Computed values

Q: What does r2SCAN+DMFT at 600 K with a fixed double counting give for BeMn₆Nb₆Si₅ [P-62m] (double counting: fixed, bands: r2scan, kelvin: 600)?
A: The smaller of the magnetic-ion shares of the valence and conduction band edge states in DMFT, taken as 0 when no gap exists or a wide band sets it is 0.00 %.

Q: What does PBEsol+DMFT at 600 K give for AlBeO₄V [Pnma] (double counting: following, bands: pbesol, kelvin: 600)?
A: The smaller of the magnetic-ion shares of the valence and conduction band edge states in DMFT, taken as 0 when no gap exists or a wide band sets it is 89 %.

Task: estimate the PBEsol+DMFT at 600 K with a fixed double counting result for Co₃Fe₂ [I4/mmm].
Answer: smaller of the magnetic-ion shares of the valence and conduction band edge states in DMFT, taken as 0 when no gap exists or a wide band sets it 0.00 % and DMFT average long-lived local moment per Fe atom 2.34 Bohr magnetons

Q: What does PBEsol+DMFT at 600 K with no U on the anions give for MnAlB3O7 [Cmme] (double counting: following, bands: pbesol, kelvin: 600)?
A: The smaller of the magnetic-ion shares of the valence and conduction band edge states in DMFT, taken as 0 when no gap exists or a wide band sets it is 0.00 %.

Task: estimate the PBEsol+DMFT at 600 K with a fixed double counting result for Co₂TiZr [Fm-3m] (double counting: fixed, bands: pbesol, kelvin: 600).
Answer: smaller of the magnetic-ion shares of the valence and conduction band edge states in DMFT, taken as 0 when no gap exists or a wide band sets it 0.00 %

Q: What does PBEsol+DMFT at 600 K with a fixed double counting give for B₂Mn₂Si [Cmmm]?
A: The smaller of the magnetic-ion shares of the valence and conduction band edge states in DMFT, taken as 0 when no gap exists or a wide band sets it is 0.00 %.

Q: What does PBEsol+DMFT at 600 K give for CuNi₃O₆ [P-1] (double counting: following, bands: pbesol, kelvin: 600)?
A: The smaller of the magnetic-ion shares of the valence and conduction band edge states in DMFT, taken as 0 when no gap exists or a wide band sets it is 0.00 %.

Task: estimate the PBEsol+DMFT at 600 K result for MnO₃Zr [Ibca].
Answer: smaller of the magnetic-ion shares of the valence and conduction band edge states in DMFT, taken as 0 when no gap exists or a wide band sets it 1 % and DMFT average long-lived local moment per Mn atom 4.84 Bohr magnetons

Q: What does PBEsol+DMFT at 600 K with a fixed double counting give for Ca2MnAl3 [C2] (double counting: fixed, bands: pbesol, kelvin: 600)?
A: The smaller of the magnetic-ion shares of the valence and conduction band edge states in DMFT, taken as 0 when no gap exists or a wide band sets it is 0.00 % and the DMFT average long-lived local moment per Mn atom is 3.60 Bohr magnetons.

Task: estimate the r2SCAN+DMFT at 600 K with a fixed double counting result for D023 MnPd3 [I4/mmm].
Answer: smaller of the magnetic-ion shares of the valence and conduction band edge states in DMFT, taken as 0 when no gap exists or a wide band sets it 0.00 % and DMFT average long-lived local moment per Mn atom 4.13 Bohr magnetons

Task: estimate the r2SCAN+DMFT at 600 K with a fixed double counting result for CoNbPd₄ [P4/nmm] (double counting: fixed, bands: r2scan, kelvin: 600).
Answer: smaller of the magnetic-ion shares of the valence and conduction band edge states in DMFT, taken as 0 when no gap exists or a wide band sets it 0.00 %

Task: estimate the r2SCAN+DMFT at 600 K with a fixed double counting result for AlFe₇ [I4/mmm].
Answer: smaller of the magnetic-ion shares of the valence and conduction band edge states in DMFT, taken as 0 when no gap exists or a wide band sets it 0.00 %

Q: What does r2SCAN+DMFT at 600 K with a fixed double counting give for ScNbFe2SiP [P4/nmm] (double counting: fixed, bands: r2scan, kelvin: 600)?
A: The smaller of the magnetic-ion shares of the valence and conduction band edge states in DMFT, taken as 0 when no gap exists or a wide band sets it is 0.00 %.

Task: estimate the r2SCAN+DMFT at 600 K with a fixed double counting result for InRuO4 [P21/c].
Answer: smaller of the magnetic-ion shares of the valence and conduction band edge states in DMFT, taken as 0 when no gap exists or a wide band sets it 0.00 %

Q: What does PBEsol+DMFT at 600 K with a fixed double counting give for Mg₆Ni [P-1]?
A: The smaller of the magnetic-ion shares of the valence and conduction band edge states in DMFT, taken as 0 when no gap exists or a wide band sets it is 0.00 %.

Q: What does PBEsol+DMFT at 600 K with U = 8.9 eV give for MgO₅V₂ [Cmcm] (u: 8.9, double counting: following, bands: pbesol, kelvin: 600)?
A: The smaller of the magnetic-ion shares of the valence and conduction band edge states in DMFT, taken as 0 when no gap exists or a wide band sets it is 81 %.

Q: What does r2SCAN+DMFT at 600 K with a fixed double counting give for Ca2FeRh4B4 [Fmmm] (double counting: fixed, bands: r2scan, kelvin: 600)?
A: The smaller of the magnetic-ion shares of the valence and conduction band edge states in DMFT, taken as 0 when no gap exists or a wide band sets it is 0.00 %.

Task: estimate the PBEsol+DMFT at 600 K with a fixed double counting result for Mn₂SiTc [I4/mmm] (double counting: fixed, bands: pbesol, kelvin: 600).
Answer: smaller of the magnetic-ion shares of the valence and conduction band edge states in DMFT, taken as 0 when no gap exists or a wide band sets it 0.00 %

Q: What does PBEsol+DMFT at 300 K with a fixed double counting give for Cr₂Rh₃ [Cmcm] (double counting: fixed, bands: pbesol, kelvin: 300)?
A: The smaller of the magnetic-ion shares of the valence and conduction band edge states in DMFT, taken as 0 when no gap exists or a wide band sets it is 0.00 %.

Q: What does r2SCAN+DMFT at 600 K with a fixed double counting give for FeGaMn₆N₂ [Fm-3m]?
A: The smaller of the magnetic-ion shares of the valence and conduction band edge states in DMFT, taken as 0 when no gap exists or a wide band sets it is 0.00 %.

Q: What does r2SCAN+DMFT at 600 K with a fixed double counting give for Co2NbSn [I4/mmm] (double counting: fixed, bands: r2scan, kelvin: 600)?
A: The smaller of the magnetic-ion shares of the valence and conduction band edge states in DMFT, taken as 0 when no gap exists or a wide band sets it is 0.00 %.

Task: estimate the PBEsol+DMFT at 600 K with a fixed double counting result for Fe₃Ga₃Si₂ [P-1].
Answer: smaller of the magnetic-ion shares of the valence and conduction band edge states in DMFT, taken as 0 when no gap exists or a wide band sets it 0.00 % and DMFT average long-lived local moment per Fe atom 0.38 Bohr magnetons

Task: estimate the PBEsol+DMFT at 600 K with a fixed double counting result for Mo2CrB2 [P4/mbm] (double counting: fixed, kelvin: 600).
Answer: smaller of the magnetic-ion shares of the valence and conduction band edge states in DMFT, taken as 0 when no gap exists or a wide band sets it 0.00 %

Q: What does r2SCAN+DMFT at 600 K give for CoCr₃Mg₂S₈ [R-3m]?
A: The smaller of the magnetic-ion shares of the valence and conduction band edge states in DMFT, taken as 0 when no gap exists or a wide band sets it is 25 %.